First-principles data

crystal; symmetry; system; functional; average energy required to remove all H2 [eV per molecule]; total mass fraction releasable as H2 [%]
LiAlH4; P2_1/c; species: H2, floor: H2 0.35; r2SCAN0; 0.53; 10.62